compound & space group & case & functional & remark & result \\
\hline
C2H6Ca & P2_1/c & - & rVV10 & doubtful & hole mass (harmonic mean over directions) 1.647 m_e \\
MgBe4CdTe6 & P3 & - & PBEsol & - & hole mass (harmonic mean over directions) 0.362 m_e; shear modulus (Hill average) 24.90 GPa; Young's modulus (Hill average) 64.17 GPa; highest zone-centre vibration of the computed cell 475.6 cm⁻¹; energy of mixing from Be5CdTe6 and Mg5CdTe6 in the P31m structure 41.32 meV/atom; Poisson's ratio (Hill average) 0.288 \\
ScIn2AlN4 & C2/m & - & PBEsol & - & hole mass (harmonic mean over directions) 0.479 m_e; shear modulus (Hill average) 118.3 GPa; Young's modulus (Hill average) 296.6 GPa; Poisson's ratio (Hill average) 0.253; longitudinal speed of sound in a polycrystal 7.338 km/s \\
LiClF2 & P6_3/mmc & - & PBEsol & - & hole mass (harmonic mean over directions) 1.399 m_e \\
KYSSe & R3m & - & PBEsol & - & hole mass (harmonic mean over directions) 0.482 m_e; shear modulus (Hill average) 27.44 GPa; Young's modulus (Hill average) 67.90 GPa; elastic constant C11 87.80 GPa; elastic constant C12 23.67 GPa \\
CsK2H6N3 & Cm & - & r²SCAN & doubtful & hole mass (harmonic mean over directions) 1.687 m_e \\
HfSnS4 & P-3m1 & - & r2SCAN+D3(BJ) & doubtful & hole mass (harmonic mean over directions) 2.611 m_e \\
RbBiSe2 & R-3m & - & LDA (VWN) & doubtful & hole mass (harmonic mean over directions) 0.722 m_e \\
Na2Bi2O2SSe & P4mm & - & rev-vdW-DF2 & - & hole mass (harmonic mean over directions) 0.738 m_e \\
Be4Se3S & I4mm & - & r²SCAN & - & hole mass (harmonic mean over directions) 0.504 m_e \\
Li2SiWO6 & R-3 & R-3 order with 100% unlike pairs & r²SCAN & - & hole mass (harmonic mean over directions) 2.627 m_e; energy relative to the R3 order 4.687 meV/atom \\
Cd3MnTe4 & R3m & - & PBEsol & - & hole mass (harmonic mean over directions) 0.163 m_e; largest spin moment on one atom 4.255 μB \\
Ca3STe2 & I4/mmm & - & SCAN+rVV10 & - & hole mass (harmonic mean over directions) 0.362 m_e \\
Ti4O4TeS3 & I4mm & - & r2SCAN+D3(BJ) & - & hole mass (harmonic mean over directions) 0.495 m_e; median energy of the optical transitions 2.972 eV \\
Pb3CdSeTe3 & Amm2 & - & r²SCAN & doubtful: the gap is so narrow that the bands may be inverted & hole mass (harmonic mean over directions) 0.147 m_e \\
La2GeCl2 & R-3m & - & r2SCAN+D3(BJ) & - & hole mass (harmonic mean over directions) 0.879 m_e \\
Cs3ScF6 & I4/m & - & r²SCAN & - & hole mass (harmonic mean over directions) 5.495 m_e; highest zone-centre vibration of the computed cell 492.5 cm⁻¹ \\
AsSeBr & R3m & - & SOGGA & - & hole mass (harmonic mean over directions) 0.636 m_e \\
CsRbLi4As2 & Pmm2 & - & r²SCAN & doubtful & hole mass (harmonic mean over directions) 0.464 m_e \\
FeN3O3Br & P6_3mc & - & MGGAC & doubtful & hole mass (harmonic mean over directions) 5.005 m_e \\
Hf3SSe5 & P31m & - & r2SCAN+D3(BJ) & - & hole mass (harmonic mean over directions) 0.347 m_e; highest zone-centre vibration of the computed cell 293.0 cm⁻¹ \\
MgCoMn3O8 & P6_3mc & - & PBEsol+SOC & not the ground state; doubtful: the gap is so narrow that the bands may be inverted & hole mass (harmonic mean over directions) 5.632 m_e \\
KNa2As & Pmmn & - & r²SCAN & doubtful & hole mass (harmonic mean over directions) 0.330 m_e \\
Na2MoO2Te2 & C2/c & - & HSE06 & doubtful & hole mass (harmonic mean over directions) 1.104 m_e \\